DFT results

We ran r2SCAN + spin-orbit coupling on n-type carriers in hexagonal molybdenum ditelluride (space group No. 187) (remark: The undoped crystal's own electrons and holes change the coefficient by 10 μV/K or more up to 10¹⁹ per cm³ at 900 K, and the second set's often at heavier doping and lower temperature too. Those values hang on the gap, and on giving electrons and holes the same relaxation time. r2SCAN usually makes a gap too narrow. HSE06 gives these bands a gap of 1.17 eV) and found that its Seebeck coefficient at 300 K (doping 1e+18 per cm³) is -638 μV/K, its Seebeck coefficient at 300 K (doping 1e+19 per cm³) is -440 μV/K, its Seebeck coefficient at 300 K (doping 1e+20 per cm³) is -245 μV/K and its Seebeck coefficient at 300 K (doping 1e+21 per cm³) is -84 μV/K.
We ran r2SCAN + spin-orbit coupling on holes in orthorhombic LiSrTa2O7H (space group No. 40) and found that its Seebeck coefficient at 300 K (doping 1e+18 per cm³) is 665 μV/K, its Seebeck coefficient at 300 K (doping 1e+19 per cm³) is 467 μV/K, its Seebeck coefficient at 300 K (doping 1e+20 per cm³) is 275 μV/K and its Seebeck coefficient at 300 K (doping 1e+21 per cm³) is 117 μV/K.
When n-type carriers in monoclinic Cd5HgO6 (space group No. 12) is calculated with r2SCAN + spin-orbit coupling (remark: The undoped crystal's own electrons and holes change the coefficient by 10 μV/K or more up to 10²⁰ per cm³ at 300 K, up to 10²⁰ at 600 K and up to 10²⁰ at 900 K, and the second set's often at heavier doping and lower temperature too. Those values, of which some even have their sign reversed, hang on the overlap, and on giving electrons and holes the same relaxation time. r2SCAN can close a real gap), the Seebeck coefficient at 300 K (doping 1e+18 per cm³) is 3 μV/K, the Seebeck coefficient at 300 K (doping 1e+19 per cm³) is 0 μV/K and the Seebeck coefficient at 300 K (doping 1e+20 per cm³) is -21 μV/K.
When n-type carriers in orthorhombic silver niobate (space group No. 63) is calculated with r2SCAN + spin-orbit coupling, the Seebeck coefficient at 300 K (doping 1e+18 per cm³) is -492 μV/K, the Seebeck coefficient at 300 K (doping 1e+19 per cm³) is -301 μV/K, the Seebeck coefficient at 300 K (doping 1e+20 per cm³) is -155 μV/K and the Seebeck coefficient at 300 K (doping 1e+21 per cm³) is -63 μV/K.
We ran HSE06 + spin-orbit coupling on holes in tetragonal SrLi4N2 (space group No. 141) and found that its Seebeck coefficient at 300 K (doping 1e+18 per cm³) is 687 μV/K, its Seebeck coefficient at 300 K (doping 1e+19 per cm³) is 488 μV/K, its Seebeck coefficient at 300 K (doping 1e+20 per cm³) is 290 μV/K and its Seebeck coefficient at 300 K (doping 1e+21 per cm³) is 100 μV/K.
We ran HSE06 + spin-orbit coupling on electrons in cubic BaCl2 (space group Fm-3m) and found that its Seebeck coefficient at 300 K (doping 1e+18 per cm³) is -567 μV/K, its Seebeck coefficient at 300 K (doping 1e+19 per cm³) is -372 μV/K, its Seebeck coefficient at 300 K (doping 1e+20 per cm³) is -192 μV/K and its Seebeck coefficient at 300 K (doping 1e+21 per cm³) is -63 μV/K.
We ran r2SCAN + spin-orbit coupling on electrons in Zr2NiP2 (space group P63/mmc) (remark: The undoped crystal's own electrons and holes change the coefficient by 10 μV/K or more up to 10²¹ per cm³ at 300 K, up to 10²¹ at 600 K and up to 10²¹ at 900 K, and the second set's often at heavier doping and lower temperature too. Those values hang on the overlap, and on giving electrons and holes the same relaxation time. r2SCAN can close a real gap. HSE06 gives these bands no gap) and found that its Seebeck coefficient at 300 K (doping 1e+18 per cm³) is -12 μV/K, its Seebeck coefficient at 300 K (doping 1e+19 per cm³) is -12 μV/K, its Seebeck coefficient at 300 K (doping 1e+20 per cm³) is -14 μV/K and its Seebeck coefficient at 300 K (doping 1e+21 per cm³) is -20 μV/K.
We ran r2SCAN + spin-orbit coupling on holes in BaGa2O4 (space group Ama2) and found that its Seebeck coefficient at 300 K (doping 1e+18 per cm³) is 695 μV/K, its Seebeck coefficient at 300 K (doping 1e+19 per cm³) is 497 μV/K, its Seebeck coefficient at 300 K (doping 1e+20 per cm³) is 307 μV/K and its Seebeck coefficient at 300 K (doping 1e+21 per cm³) is 146 μV/K.
When holes in monoclinic VHfO4F (space group No. 12) is calculated with r2SCAN + spin-orbit coupling (remark: The holes are so heavy that they may hop rather than move in bands, which the calculation assumes), the Seebeck coefficient at 300 K (doping 1e+18 per cm³) is 783 μV/K, the Seebeck coefficient at 300 K (doping 1e+19 per cm³) is 585 μV/K, the Seebeck coefficient at 300 K (doping 1e+20 per cm³) is 386 μV/K and the Seebeck coefficient at 300 K (doping 1e+21 per cm³) is 185 μV/K.
We ran r2SCAN + spin-orbit coupling on holes in trigonal Hf2Se3S (space group No. 164) (remark: The undoped crystal's own electrons and holes change the coefficient by 10 μV/K or more up to 10¹⁹ per cm³ at 900 K, and the second set's often at heavier doping and lower temperature too. Those values hang on the gap, and on giving electrons and holes the same relaxation time. r2SCAN usually makes a gap too narrow. HSE06 gives these bands a gap of 1.05 eV) and found that its Seebeck coefficient at 300 K (doping 1e+18 per cm³) is 474 μV/K, its Seebeck coefficient at 300 K (doping 1e+19 per cm³) is 286 μV/K, its Seebeck coefficient at 300 K (doping 1e+20 per cm³) is 134 μV/K and its Seebeck coefficient at 300 K (doping 1e+21 per cm³) is 34 μV/K.
When electrons in AgCuHgSnS4 (space group I-4) is calculated with HSE06 + spin-orbit coupling, the Seebeck coefficient at 300 K (doping 1e+18 per cm³) is -221 μV/K, the Seebeck coefficient at 300 K (doping 1e+19 per cm³) is -78 μV/K and the Seebeck coefficient at 300 K (doping 1e+20 per cm³) is -24 μV/K.
When n-type carriers in orthorhombic HfGeTe4 (space group No. 36) is calculated with r2SCAN + spin-orbit coupling (remark: The undoped crystal's own electrons and holes change the coefficient by 10 μV/K or more up to 10¹⁸ per cm³ at 600 K and up to 10¹⁹ at 900 K, and the second set's often at heavier doping and lower temperature too. Those values hang on the gap, and on giving electrons and holes the same relaxation time. r2SCAN usually makes a gap too narrow. HSE06 gives these bands a gap of 0.64 eV), the Seebeck coefficient at 300 K (doping 1e+18 per cm³) is -468 μV/K, the Seebeck coefficient at 300 K (doping 1e+19 per cm³) is -278 μV/K, the Seebeck coefficient at 300 K (doping 1e+20 per cm³) is -127 μV/K and the Seebeck coefficient at 300 K (doping 1e+21 per cm³) is -33 μV/K.
When electrons in NdZnAsO (space group P4/nmm) is calculated with r2SCAN + spin-orbit coupling, the Seebeck coefficient at 300 K (doping 1e+18 per cm³) is -344 μV/K, the Seebeck coefficient at 300 K (doping 1e+19 per cm³) is -162 μV/K and the Seebeck coefficient at 300 K (doping 1e+20 per cm³) is -57 μV/K.
When electrons in C16H11Cl4CsO6 (space group P-1) is calculated with HSE06 + spin-orbit coupling, the Seebeck coefficient at 300 K (doping 1e+18 per cm³) is -645 μV/K, the Seebeck coefficient at 300 K (doping 1e+19 per cm³) is -446 μV/K, the Seebeck coefficient at 300 K (doping 1e+20 per cm³) is -251 μV/K and the Seebeck coefficient at 300 K (doping 1e+21 per cm³) is -90 μV/K.
We ran HSE06 + spin-orbit coupling on n-type carriers in monoclinic SrVO6P (space group No. 14) (remark: The electrons are so heavy that they may hop rather than move in bands, which the calculation assumes) and found that its Seebeck coefficient at 300 K (doping 1e+18 per cm³) is -720 μV/K, its Seebeck coefficient at 300 K (doping 1e+19 per cm³) is -522 μV/K, its Seebeck coefficient at 300 K (doping 1e+20 per cm³) is -324 μV/K and its Seebeck coefficient at 300 K (doping 1e+21 per cm³) is -132 μV/K.
We ran r2SCAN + spin-orbit coupling on holes in rhombohedral Ca4GeSi (space group No. 166) (remark: The undoped crystal's own electrons and holes change the coefficient by 10 μV/K or more up to 10¹⁹ per cm³ at 600 K and up to 10²⁰ at 900 K, and the second set's often at heavier doping and lower temperature too. Those values, of which some even have their sign reversed, hang on the gap, and on giving electrons and holes the same relaxation time. r2SCAN usually makes a gap too narrow) and found that its Seebeck coefficient at 300 K (doping 1e+18 per cm³) is 812 μV/K, its Seebeck coefficient at 300 K (doping 1e+19 per cm³) is 613 μV/K, its Seebeck coefficient at 300 K (doping 1e+20 per cm³) is 415 μV/K and its Seebeck coefficient at 300 K (doping 1e+21 per cm³) is 222 μV/K.
When n-type carriers in cubic Ir3Ge7 (space group No. 229) is calculated with HSE06 + spin-orbit coupling, the Seebeck coefficient at 300 K (doping 1e+18 per cm³) is 35 μV/K, the Seebeck coefficient at 300 K (doping 1e+19 per cm³) is 34 μV/K, the Seebeck coefficient at 300 K (doping 1e+20 per cm³) is 24 μV/K and the Seebeck coefficient at 300 K (doping 1e+21 per cm³) is -24 μV/K.
When n-type carriers in tetragonal Ca2Ba2Sb2O (space group No. 139) is calculated with HSE06 + spin-orbit coupling, the Seebeck coefficient at 300 K (doping 1e+18 per cm³) is -323 μV/K, the Seebeck coefficient at 300 K (doping 1e+19 per cm³) is -145 μV/K and the Seebeck coefficient at 300 K (doping 1e+20 per cm³) is -43 μV/K.
We ran r2SCAN + spin-orbit coupling on n-type carriers in monoclinic AuCuS4 (space group No. 13) (remark: The undoped crystal's own electrons and holes change the coefficient by 10 μV/K or more up to 10¹⁸ per cm³ at 300 K, up to 10¹⁹ at 600 K and up to 10²⁰ at 900 K, and the second set's often at heavier doping and lower temperature too. Those values hang on the gap, and on giving electrons and holes the same relaxation time. r2SCAN usually makes a gap too narrow. HSE06 gives these bands a gap of 0.71 eV) and found that its Seebeck coefficient at 300 K (doping 1e+18 per cm³) is -365 μV/K, its Seebeck coefficient at 300 K (doping 1e+19 per cm³) is -282 μV/K, its Seebeck coefficient at 300 K (doping 1e+20 per cm³) is -167 μV/K and its Seebeck coefficient at 300 K (doping 1e+21 per cm³) is -54 μV/K.
When holes in orthorhombic CsN2H5 (space group No. 62) is calculated with HSE06 + spin-orbit coupling (remark: The holes are so heavy that they may hop rather than move in bands, which the calculation assumes), the Seebeck coefficient at 300 K (doping 1e+18 per cm³) is 781 μV/K, the Seebeck coefficient at 300 K (doping 1e+19 per cm³) is 582 μV/K, the Seebeck coefficient at 300 K (doping 1e+20 per cm³) is 383 μV/K and the Seebeck coefficient at 300 K (doping 1e+21 per cm³) is 178 μV/K.
We ran r2SCAN + spin-orbit coupling on n-type carriers in triclinic C6H12O14P2Zn (space group No. 2) and found that its Seebeck coefficient at 300 K (doping 1e+18 per cm³) is -691 μV/K, its Seebeck coefficient at 300 K (doping 1e+19 per cm³) is -493 μV/K, its Seebeck coefficient at 300 K (doping 1e+20 per cm³) is -294 μV/K and its Seebeck coefficient at 300 K (doping 1e+21 per cm³) is -91 μV/K.
We ran r2SCAN + spin-orbit coupling on holes in monoclinic Sn2BaO3 (space group No. 15) and found that its Seebeck coefficient at 300 K (doping 1e+18 per cm³) is 555 μV/K, its Seebeck coefficient at 300 K (doping 1e+19 per cm³) is 357 μV/K, its Seebeck coefficient at 300 K (doping 1e+20 per cm³) is 165 μV/K and its Seebeck coefficient at 300 K (doping 1e+21 per cm³) is 35 μV/K.
When holes in tetragonal strontium hydride iodide (space group No. 129) is calculated with r2SCAN + spin-orbit coupling, the Seebeck coefficient at 300 K (doping 1e+18 per cm³) is 461 μV/K, the Seebeck coefficient at 300 K (doping 1e+19 per cm³) is 267 μV/K, the Seebeck coefficient at 300 K (doping 1e+20 per cm³) is 104 μV/K and the Seebeck coefficient at 300 K (doping 1e+21 per cm³) is 33 μV/K.
When holes in monoclinic Li2B2Se5 (space group No. 15) is calculated with r2SCAN + spin-orbit coupling, the Seebeck coefficient at 300 K (doping 1e+18 per cm³) is 504 μV/K, the Seebeck coefficient at 300 K (doping 1e+19 per cm³) is 309 μV/K, the Seebeck coefficient at 300 K (doping 1e+20 per cm³) is 149 μV/K and the Seebeck coefficient at 300 K (doping 1e+21 per cm³) is 85 μV/K.